Calculated properties

When lead cadmium fluoride (Pb2CdF6) [P-62m, no. 189] is calculated with DFT-r2SCAN, the net moment is 0.00 μB per formula unit. When K2Mn2Si2O7 [P-31m, no. 162] is calculated with DFT-r2SCAN, the net moment is 0.00 μB per formula unit. We ran DFT-PBEsol on lanthanum zinc oxide (La4Zn3O9) [P2_1/c, no. 14] and found that its net moment is 0.00 μB per formula unit. We ran DFT-r2SCAN on palladium indium vanadium oxide (PdIn12V3O28) [P1, no. 1] and found that its net moment is 0.00 μB per formula unit. When VO2 [Fmm2] is calculated with DFT-r2SCAN (remark: another spin order may be lower), the net moment is 0.83 μB per formula unit. When cesium lithium bismuth oxide (Cs2LiBiO4) [P2_1/m, no. 11] is calculated with DFT-r2SCAN, the net moment is 0.00 μB per formula unit. We ran r2SCAN0 on CrVO4-type aluminum phosphate and found that its net moment is 0.00 μB per formula unit. We ran r2SCAN+U on scandium molybdenum oxide (ScMoO5) [C2/c, no. 15] (remark: the magnetic order is undecided) and found that its net moment is 1.00 μB per formula unit. When barium europium silicide (BaEuSi4) [P-3m1, no. 164] is calculated with PBE+D4+U (remark: other calculations of this phase find no net moment), the net moment is 7.01 μB per formula unit. When calcium cobalt phosphide (CaCo2P2) [I4/mmm, no. 139] is calculated with DFT-HSE06, the net moment is 1.66 μB per formula unit. When KZr6C4Te4 [P2/m, no. 10] is calculated with r2SCAN+rVV10, the net moment is 0.00 μB per formula unit. We ran DFT-r2SCAN on Ti3FeCo2 intermetallic [P4/mmm, no. 123] and found that its net moment is 1.82 μB per formula unit.